Calculated properties

[r2SCAN] Cu3Fe3O8 in R-3m: unit cell volume (hexagonal axes) = 428.8 Å³, number of atoms in the cell = 42
[PBEsol] KRb2At3 in P-3m1: unit cell volume = 300.4 Å³, number of atoms in the cell = 6, volume per atom = 50.06 Å³
[SCAN] CdDyCsSe3 in Cmcm: unit cell volume (Z = 4) = 757.2 Å³
[PBEsol] Ni2Ir2SiGe3 in Pm: unit cell volume = 111.8 Å³, number of formula units Z = 1, volume per atom = 13.97 Å³
[r2SCAN] Na3VOS3 in Cmc21: unit cell volume (Z = 4) = 672.6 Å³, volume per atom = 21.02 Å³
[r2SCAN] NiErSi in Pnma: unit cell volume (12 atoms) = 196.8 Å³, volume per atom = 16.40 Å³
[r2SCAN] Al4InAs2P3 in R3m: unit cell volume (hexagonal axes) = 673.8 Å³, number of formula units Z = 3, volume per atom = 22.46 Å³
[PBE] Ni16Nb6Ge6Si in Fm-3m: unit cell volume = 1492 Å³, number of atoms in the cell = 116
[r2SCAN] LiGa3Sb2Se2 in P-4m2: unit cell volume = 209.3 Å³, number of atoms in the cell = 8
[r²SCAN+rVV10] Ga3LiNa2Te6 in I4/mcm: unit cell volume = 1331 Å³, number of atoms in the cell = 48
[r2SCAN] Sn3Eu in Pm-3m: unit cell volume (Z = 1) = 107.6 Å³, volume per atom = 26.90 Å³
[PET-MAD-S 1.6+D3(BJ) (machine-learned potential)] Al2O3 in R3m: unit cell volume (hexagonal axes, Z = 3) = 134.7 Å³